According to r2SCAN, tetragonal Ag1 Al1 La2 (P4/mmm) has a colour CIELAB (L*) of 83, a colour CIELAB (a*) of 0.00, a colour CIELAB (b*) of 8 and a colour CIELAB (C*) of 8. According to r2SCAN, tetragonal Cu3 F12 K1 Rb4 (I4/mmm) has an electrons per atom (filled shells, F 2p) of 5.7 and a band centre from the valence band top (filled shells, F 2p) of -3.14 eV. At the r2SCAN level, hexagonal Hg1 La1 Pd1 (P$\bar{6}$2m) shows a shear modulus of 24.7 GPa, a Young's modulus of 67.4 GPa, a Poisson ratio of 0.36, a density of 10.4 g/cm³, a hydrostatic bulk modulus of 82.1 GPa and a universal anisotropy index of 0.21. According to PBEsol, tetragonal In4 La2 Rh1 Si2 (I4/mmm) has a bulk modulus of 79 GPa. According to r2SCAN, triclinic B1 Cs1 O8 P2 Zn1 (P$\bar{1}$) (at 300 K) has a cubic forces at classical thermal displacements percent of harmonic of 13. At the r2SCAN level, Pd4SnSi3 (Pm) shows a calculated band gap with spin-orbit coupling of 0.00 eV. According to HSE06, the Ge$_\text{Y}$–N$_\text{O}$ center in cubic Y$_{2}$O$_{3}$ has a metastable transition level above valence band (+3/+2) of 1.97 eV, a metastable transition level below conduction band (+3/+2) of 3.69 eV, a metastable transition level above valence band (+2/+1) of 1.74 eV, a metastable transition level below conduction band (+2/+1) of 3.92 eV, a metastable transition level above valence band (0/-1) of 4.55 eV and a metastable transition level below conduction band (0/-1) of 1.11 eV. According to HSE06, the (001) surface of LaSiP3 (P21/c) (ending in P over Si, from the bulk band edges) has a surface electron affinity of 3.99 eV. According to r2SCAN+rVV10, monolayer PtS2 on Re(0001) has a unrelaxed work of separation of 1.89 J/m², a spacing of 2.22 Å, a work function of the contact of 5.21 eV and a change of vacuum level on adding the sheet of 0.120 eV. According to Boltzmann equation in r2SCAN, with Al's mass set to 69.7, trigonal Al1 O3 Si1 (P$\bar{3}$1m) (temperature: 300, grain: 20, mass of: Al, mass: 69.7) has a mean lattice thermal conductivity at 300 K by the Boltzmann equation in r2SCAN, with one element's mass changed of 45.79 W/(m K), a lattice thermal conductivity in its best direction at 300 K by the Boltzmann equation in r2SCAN, with one element's mass changed of 47.87 W/(m K), a lattice thermal conductivity in its worst direction at 300 K by the Boltzmann equation in r2SCAN, with one element's mass changed of 41.61 W/(m K), a ratio of the best direction's lattice thermal conductivity to the worst's at 300 K by the Boltzmann equation in r2SCAN, with one element's mass changed of 1.15, a mean lattice thermal conductivity with one isotope of each element at 300 K by the Boltzmann equation in r2SCAN, with one element's mass changed of 45.90 W/(m K) and a mean width of the phonons, as a share of their frequency, at 300 K by the Boltzmann equation in r2SCAN, with one element's mass changed of 0.80 %. At the rev-vdW-DF2 level, rhombohedral As2 Ge1 Te4 (R$\bar{3}$m) (+1% biaxial strain in the (0001) plane, other dimensions held) shows an energy relative to the unstrained cell of 1.917 meV/atom and a mean in-plane stress, positive in tension of 1.110 GPa. At the r2SCAN level, triclinic Cd2 S5 Se1 Zn4 (P1) shows a hole mass (harmonic mean over directions) of 0.368 m_e, a highest zone-centre vibration of the computed cell of 322.6 cm⁻¹ and an energy of mixing from CdZn2Se3 and CdZn2S3 in the Cc structure of 3.559 meV/atom. At the r2SCAN level, monoclinic Cd2 I1 P3 (C2/c) shows a shear modulus of 28.8 GPa, a Young's modulus of 73.0 GPa, a Poisson ratio of 0.27, a density of 5.07 g/cm³, a hydrostatic bulk modulus of 51.3 GPa and a universal anisotropy index of 0.22. At the PBEsol level, HgPb2ZnTe4 (C2/m) shows a density of states within about 0.2 eV of the Fermi level of 0.317 states/eV per atom, a shear modulus (Hill average) of 14.36 GPa, a Young's modulus (Hill average) of 39.36 GPa, a Poisson's ratio (Hill average) of 0.370, a longitudinal speed of sound in a polycrystal of 2.849 km/s and a transverse speed of sound in a polycrystal of 1.293 km/s. At the r2SCAN level, hexagonal Al3 Ir1 Si1 Sn1 Y3 (P$\bar{6}$) shows an electrons per atom (filled shells, Y 4d) of 2.2, a band centre from the Fermi level (filled shells, Y 4d) of -2.73 eV, an electrons per atom (filled shells, Ir 5d) of 8.1, a band centre from the Fermi level (filled shells, Ir 5d) of -3.18 eV, an electrons per atom (filled shells, Al 3p) of 2.2 and a band centre from the Fermi level (filled shells, Al 3p) of -3.70 eV. According to r2SCAN + spin-orbit coupling, electrons as charge carriers in trigonal Mo1 S3 Se1 W1 (P3m1) (remark: The undoped crystal's own electrons and holes change the coefficient by 10 μV/K or more up to 10¹⁸ per cm³ at 900 K, and the second set's often at heavier doping and lower temperature too. Those values hang on the gap, and on giving electrons and holes the same relaxation time. r2SCAN usually makes a gap too narrow. HSE06 gives these bands a gap of 1.08 eV) has a highest power factor over relaxation time (300 K) of 9.5 ×10¹⁰ W/(m K² s), a highest power factor over relaxation time (600 K) of 24 ×10¹⁰ W/(m K² s) and a highest power factor over relaxation time (900 K) of 36 ×10¹⁰ W/(m K² s).